LiAcIrO₅ [C2/c] / r2SCAN shifted to the HSE06 gap / long-wavelength index of refraction: 2.73 / ion-clamped dielectric constant: 7.48 / index of refraction at 589 nm: 3.25 / birefringence Δn at long wavelengths: 0.054 / optical birefringence at 589 nm: 0.301 / energy at which direct absorption first reaches 1 per micrometre: 1.79 eV
Cu₂AsS₄ [I4̄2m] / DFT (r2SCAN) / N(EF): 0.81 per eV per atom